Computed values

WTa [Cmme] was studied in DFT-PBEsol, where its unit cell volume equals 132.6 Å³ and its number of atoms in the cell equals 8.
Within rev-vdW-DF2, Cu2Te3 [C2/m] is found to have a unit cell volume of 464.4 Å³, a number of atoms in the cell of 20 and a volume per atom of 23.22 Å³.